{"compound": "AlGe3N5", "space_group": "P6_3/mmc, No. 194", "method": "r2SCAN", "formation energy [eV atom⁻¹]": -0.29}
{"compound": "VNbN2", "space_group": "Pmc2_1, No. 26", "method": "MS1", "remark": "doubtful: it includes the strain energy of another functional's geometry", "formation energy [eV atom⁻¹]": -1.12}
{"compound": "Fe3P", "space_group": "I-4", "method": "rVV10", "formation energy [eV atom⁻¹]": -0.27, "measured": "formation enthalpy -164.1 kJ/mol, or -0.4252 eV/atom (298 K, relative to white phosphorus)"}
{"compound": "Fe3B0.5C0.5", "space_group": "Pnma, No. 62", "system": "random mixed crystal", "method": "r2SCAN", "formation energy [eV atom⁻¹]": 0.01}
{"compound": "PbTa3", "space_group": "P4/mmm, No. 123", "method": "WC", "remark": "doubtful: it includes the strain energy of another functional's geometry", "formation energy [eV atom⁻¹]": 0.20}
{"compound": "Au2PdPo3Te3", "space_group": "P31m, No. 157", "method": "r2SCAN", "formation energy [eV atom⁻¹]": -0.13}
{"compound": "Fe6O5F7", "space_group": "C2", "method": "r2SCAN+U", "formation energy [eV atom⁻¹]": -2.15}
{"compound": "BaHfSe3", "space_group": "Cmcm", "method": "r2SCAN+rVV10", "formation energy [eV atom⁻¹]": -1.84}
{"compound": "InCuPd4", "space_group": "C2/m, No. 12", "method": "r2SCAN", "formation energy [eV atom⁻¹]": -0.32}
{"compound": "Sn2Ge3", "space_group": "R-3m", "method": "LDA", "formation energy [eV atom⁻¹]": 0.06}
{"compound": "PdZr2Sb3", "space_group": "P-4m2, No. 115", "method": "r2SCAN", "formation energy [eV atom⁻¹]": -0.67}
{"compound": "MgCd3S3Se", "space_group": "Amm2, No. 38", "method": "MACE-MPA-0+D3(BJ) (machine-learned potential)", "formation energy [eV atom⁻¹]": -0.84}
{"compound": "KIO4", "space_group": "I4_1/a, No. 88", "method": "PBE+D3", "formation energy [eV atom⁻¹]": -0.75, "measured": "formation enthalpy -467.2 kJ/mol, or -0.807 eV/atom (298 K)"}
{"compound": "MoNa2O2F4", "space_group": "P2_1/c, No. 14", "method": "r2SCAN", "formation energy [eV atom⁻¹]": -2.74}
{"compound": "TaMgO2", "space_group": "C2/m, No. 12", "method": "HSE06", "remark": "doubtful: it includes the strain energy of another functional's geometry", "formation energy [eV atom⁻¹]": -2.12}
{"compound": "Al3C2", "space_group": "P-3m1, No. 164", "system": "nonmagnetic calculation", "method": "r2SCAN", "formation energy [eV atom⁻¹]": -0.18}